Simulation summary

MACE-MPA-0 (machine-learned potential) run on SrLaAgSn intermetallic in F4̄3m (remark: without LO-TO splitting) finished: top zone-centre optical mode = 120 cm^-1
HSE06+D3(BJ) run on SnHfSe₂Te₂ in P3̄m1 (remark: without LO-TO splitting) finished: top zone-centre optical mode = 257 cm^-1
r2SCAN run on barium antimonide (Ba₂Sb) in Fm3̄m (remark: without LO-TO splitting) finished: top zone-centre optical mode = 107 cm^-1
PBEsol run on Ta3AlC2 in P63/mmc, +1.5% uniaxial strain along [0001], other dimensions held (remark: without LO-TO splitting) finished: top zone-centre optical mode = 696 cm^-1
PBEsol run on BiAgOSe in P4/nmm, -1.5% biaxial strain in the (110) plane (remark: without LO-TO splitting) finished: top zone-centre optical mode = 416 cm^-1
rVV10 run on platinum manganese sulfide (PtMnS₄) in P2/m (remark: not the ground state; without LO-TO splitting) finished: top zone-centre optical mode = 321 cm^-1
r2SCAN run on SnCd₃S₃Se in R3m (remark: without LO-TO splitting) finished: top zone-centre optical mode = 256 cm^-1
HSE06 run on barium cadmium telluride (Ba₄CdTe₅) in I4/mmm, on the lattice of Ba4SrTe5 (remark: without LO-TO splitting) finished: top zone-centre optical mode = 148 cm^-1
r²SCAN+rVV10 run on barium strontium titanium sulfide (BaSrTiS₄) in P2₁/m (remark: has imaginary modes; without LO-TO splitting) finished: top zone-centre optical mode = 477 cm^-1
HISS+SOC run on KAuCl2 in P63/mmc (remark: without LO-TO splitting) finished: top zone-centre optical mode = 362 cm^-1
r2SCAN run on Rb2USi4O12 in P-1 (remark: without LO-TO splitting) finished: top zone-centre optical mode = 1174 cm^-1
PBEsol+D4 run on NaCsPH in P3m1 (remark: without LO-TO splitting) finished: top zone-centre optical mode = 2154 cm^-1